UFeGa (P-62m)
functional: PET-OMat-S (machine-learned potential)
unit cell volume: 147.8 Å³
number of atoms in the cell: 9

LiAlS2 (I-42d)
functional: r²SCANh
unit cell volume (16 atoms): 316.6 Å³

ZnMn2Se4 (Fd-3m)
functional: PET-OMat-S (machine-learned potential)
unit cell volume: 1223 Å³
number of formula units Z: 8

KSnO2F (P4/mmm)
functional: r2SCAN
unit cell volume: 68.80 Å³
number of formula units Z: 1

BaAg2MnV2O8 (P-3)
functional: r²SCAN+U
unit cell volume (Z = 1): 194.9 Å³

K2SnTe4 (P21/c, monoclinic)
functional: HSEsol
volume of the unit cell: 1096 Å³
number of formula units Z: 4

NaAlSiSe4 (I-4)
functional: AM05
conventional cell volume (Z = 2): 370.2 Å³

diamond cubic Si (Fd-3m)
functional: PBE
unit cell volume: 165.7 Å³
number of atoms in the cell: 8

Ni2CoV3(PO4)6 (P1, triclinic)
functional: r²SCAN+U
volume of the conventional unit cell (Z = 1): 422.6 Å³

MgZn2Te3 (Imm2)
functional: PBE
unit cell volume (Z = 2): 371.6 Å³

pyrite-type FeTe2 (Pa-3, cubic)
functional: r²SCAN+rVV10
unit cell volume (12 atoms): 243.7 Å³

VCr2O6 (P-421m, tetragonal)
functional: PBEsol
cell volume V (18 atoms): 170.4 Å³
volume per atom: 9.465 Å³

SbGa4AlN6 (P3m1, trigonal)
functional: PBE
cell volume V (12 atoms): 150.2 Å³

Zn3CdSn8 (Pm-3m, cubic)
functional: r²SCAN+SOC
cell volume V: 310.0 Å³
number of formula units Z: 1

bcc Pu
functional: PBEsol
remark: not the ground state; doubtful
unit cell volume: 49.47 Å³
number of atoms in the cell: 2
volume per atom: 24.74 Å³

Ca2PdTe (R-3m, rhombohedral)
functional: r²SCAN+rVV10
cell volume (hexagonal axes): 340.9 Å³
number of formula units Z: 3

CuMn2O4 (Imma, orthorhombic)
functional: r2SCAN
unit-cell volume: 296.5 Å³
number of formula units Z: 4

Ca3Al2O6 (I4/mmm)
functional: HSE06
conventional cell volume: 252.4 Å³
number of formula units Z: 2
volume per atom: 11.47 Å³

YbZnSbF (P4/nmm, tetragonal)
functional: PBEsol
cell volume: 147.7 Å³
number of formula units Z: 2

KYSn2O6 (I-42m)
functional: MACE-MPA-0 (machine-learned potential)
conventional cell volume (20 atoms): 265.0 Å³

Ag3O (P-31m, trigonal)
functional: MACE-MPA-0 (machine-learned potential)
cell volume: 126.1 Å³
number of formula units Z: 2
volume per atom: 15.76 Å³

KTlSe2 (I-4m2, tetragonal)
functional: r²SCAN+rVV10
volume of the conventional unit cell (Z = 2): 239.6 Å³

CuPdTe3 (P-3m1, trigonal)
functional: r2SCAN
unit cell volume (Z = 2): 254.4 Å³

PrAs (Fm-3m)
functional: LAK
conventional cell volume: 235.4 Å³
number of formula units Z: 4